Computed values

CuIn2PS2 (I-4m2, No. 119) by DFT-r2SCAN => shear modulus 28.7 GPa, Young's modulus 76.0 GPa, Poisson ratio 0.32, density 4.73 g/cm³, hydrostatic bulk modulus 71.0 GPa, universal anisotropy index 0.91
CH3OSCl (P2_1/c, No. 14) by r2SCAN+rVV10 => energy above hull 264 meV/atom, cohesive energy 3.56 eV/atom, density 1.79 g/cm³
Ca5Ag2N2 (C2/m, No. 12) by r2SCAN+rVV10 => states at the Fermi level per eV per atom of its element (Ca 3d) 0.17, states at the Fermi level per eV per atom of its element (Ag 4d) 0.014, states at the Fermi level per eV per atom of its element (N 2p) 0.16
La2Cu4AgGa3 (P-4m2, No. 115) by DFT-r2SCAN => permittivity at 633 nm (ε1) -8.0, permittivity at 633 nm (ε2) 15
Sr2Ca6Ru (Fm-3m, No. 225) by DFT-r2SCAN => formation energy 0.04 eV per atom
Cu2TaNiS4 (P-42m), double counting: fixed, bands: pbesol, kelvin: 600 by PBEsol+DMFT at 600 K with a fixed double counting => magnetic ions' share of the states at the poorer edge of the gap by DMFT, taken as 0 if there is no gap or a wide band sets it 32 %
Ga4TiO8 (C2/m, No. 12) by DFT-PBEsol => median energy of the optical transitions 7.579 eV
CsCl-type ruthenium aluminide, Li-on-Al substitution, 1 in every 16 substituted by r2SCAN+SOC => substitution energy 2.70 eV